Compound	Symmetry	Theory	Theoretical smallest direct gap [eV]
SnGeO4	I-4m2	GW (G0W0 from PBE)	3.981